We ran r²SCAN on HfZrCuSi4 (space group Cmcm) and found that its density of states at the Fermi energy is 0.25 per eV per atom.
When Hf4TiRh3 (space group Pmmm, #47) is calculated with r²SCAN, the density of states at the Fermi energy is 0.66 per eV per atom.